{"compound": "monoclinic aluminium tantalate", "space_group": "Pc", "method": "DFT (r2SCAN)", "unit-cell volume (Z = 2) [Å³]": 116.8}
{"compound": "trigonal InHgMoF6", "space_group": "P312", "method": "DFT (PBEsol)", "remark": "doubtful: two programs disagree under PBEsol", "unit-cell volume [Å³]": 187.8, "number of atoms in the cell": 9}